{"formula": "tetragonal Al5CoRh4", "sg": "P4/mmm, tetragonal", "xc": "r²SCAN", "stiffness matrix element C13 [GPa]": 134.0, "stiffness matrix element C33 [GPa]": 342.8, "stiffness matrix element C44 [GPa]": 128.1, "maximum local spin moment [μB]": 0.724, "Poisson's ratio (Voigt–Reuss–Hill average)": 0.257, "aggregate compressional wave velocity VP [km s⁻¹]": 6.841}
{"formula": "PbGe4SSe4", "sg": "R3m", "xc": "r²SCAN", "stiffness matrix element C13 [GPa]": 22.60, "stiffness matrix element C33 [GPa]": 29.55, "stiffness matrix element C44 [GPa]": 25.06, "Poisson's ratio (Voigt–Reuss–Hill average)": 0.242, "aggregate compressional wave velocity VP [km s⁻¹]": 3.283, "S-wave velocity of the polycrystalline material [km s⁻¹]": 1.916}
{"formula": "trigonal Sr3S2Se", "sg": "P-3m1, trigonal", "xc": "LDA", "stiffness matrix element C13 [GPa]": 38.73, "stiffness matrix element C33 [GPa]": 88.93, "stiffness matrix element C44 [GPa]": 46.20, "Poisson's ratio (Voigt–Reuss–Hill average)": 0.239, "aggregate compressional wave velocity VP [km s⁻¹]": 4.927, "S-wave velocity of the polycrystalline material [km s⁻¹]": 2.885}
{"formula": "tetragonal Ni2RhNb", "sg": "P4/mmm, tetragonal", "xc": "HSE", "stiffness matrix element C13 [GPa]": 171.2, "stiffness matrix element C33 [GPa]": 363.7, "stiffness matrix element C44 [GPa]": 142.0, "Poisson's ratio (Voigt–Reuss–Hill average)": 0.289, "aggregate compressional wave velocity VP [km s⁻¹]": 6.330, "S-wave velocity of the polycrystalline material [km s⁻¹]": 3.448}
{"formula": "tetragonal Zn2CuAg", "sg": "P4/mmm, tetragonal", "xc": "GGA-PBEsol", "stiffness matrix element C13 [GPa]": 120.3, "stiffness matrix element C33 [GPa]": 132.4, "stiffness matrix element C44 [GPa]": 78.45, "direction-averaged ωp [eV]": 9.017, "ab-plane unscreened plasma frequency [eV]": 9.210, "bare c-axis plasma frequency ωp,c [eV]": 8.618}
{"formula": "rhombohedral Cu2NiBa", "sg": "R-3m, rhombohedral", "xc": "GGA-PBEsol", "stiffness matrix element C13 [GPa]": 19.93, "stiffness matrix element C33 [GPa]": 106.6, "stiffness matrix element C44 [GPa]": 8.56, "direction-averaged ωp [eV]": 4.474, "ab-plane unscreened plasma frequency [eV]": 5.051, "bare c-axis plasma frequency ωp,c [eV]": 3.003}
{"formula": "tetragonal AuVHf2", "sg": "P4/mmm, tetragonal", "xc": "GGA-PBEsol", "stiffness matrix element C13 [GPa]": 135.7, "stiffness matrix element C33 [GPa]": 160.1, "stiffness matrix element C44 [GPa]": 73.84, "Poisson's ratio (Voigt–Reuss–Hill average)": 0.384, "aggregate compressional wave velocity VP [km s⁻¹]": 3.771, "S-wave velocity of the polycrystalline material [km s⁻¹]": 1.634}
{"formula": "trigonal CsPO2", "sg": "P3_121, trigonal", "xc": "r²SCAN", "stiffness matrix element C13 [GPa]": 6.36, "stiffness matrix element C33 [GPa]": 36.43, "stiffness matrix element C44 [GPa]": 7.32, "Poisson's ratio (Voigt–Reuss–Hill average)": 0.251, "aggregate compressional wave velocity VP [km s⁻¹]": 2.796, "S-wave velocity of the polycrystalline material [km s⁻¹]": 1.611}
{"formula": "rhombohedral VMn3Ag3Te8", "sg": "R-3m, rhombohedral", "xc": "r²SCAN", "stiffness matrix element C13 [GPa]": 41.14, "stiffness matrix element C33 [GPa]": 65.64, "stiffness matrix element C44 [GPa]": 19.28, "maximum local spin moment [μB]": 4.195, "Poisson's ratio (Voigt–Reuss–Hill average)": 0.345, "aggregate compressional wave velocity VP [km s⁻¹]": 3.270}
{"formula": "tetragonal SrCsAs", "sg": "P4/nmm, tetragonal", "xc": "GGA-PBEsol", "stiffness matrix element C13 [GPa]": 13.28, "stiffness matrix element C33 [GPa]": 33.13, "stiffness matrix element C44 [GPa]": 4.30, "Poisson's ratio (Voigt–Reuss–Hill average)": 0.307, "aggregate compressional wave velocity VP [km s⁻¹]": 2.708, "S-wave velocity of the polycrystalline material [km s⁻¹]": 1.430}
{"formula": "rhombohedral BeCs4As2", "sg": "R-3m, rhombohedral", "xc": "HSE", "stiffness matrix element C13 [GPa]": 5.53, "stiffness matrix element C33 [GPa]": 31.78, "stiffness matrix element C44 [GPa]": 4.34, "Poisson's ratio (Voigt–Reuss–Hill average)": 0.303, "aggregate compressional wave velocity VP [km s⁻¹]": 2.385, "S-wave velocity of the polycrystalline material [km s⁻¹]": 1.268}
{"formula": "TiTaMoRu", "sg": "P4mm", "xc": "GGA-PBEsol", "stiffness matrix element C13 [GPa]": 145.2, "stiffness matrix element C33 [GPa]": 403.2, "stiffness matrix element C44 [GPa]": 73.95, "direction-averaged ωp [eV]": 5.783, "ab-plane unscreened plasma frequency [eV]": 6.035, "bare c-axis plasma frequency ωp,c [eV]": 5.243}